Simulation summary

* InAgTi in P6_3/mmc: r²SCAN+rVV10 unit cell volume (6 atoms) 110.1 Å³
* ordered Mg0.2Cd0.8S in R3m: r²SCAN+rVV10 unit-cell volume (hexagonal axes, 30 atoms) 735.6 Å³